Computed values

1. La2SnBi in Cmcm, (010) surface: RPBE adsorption energy of whole N2 in RPBE -0.14 eV